First-principles data

Pt3Mn (0001) surface in P6_3/mmc, 6.7 Å thick layer by DFT-PBEsol -> surface energy 1.9 J/m²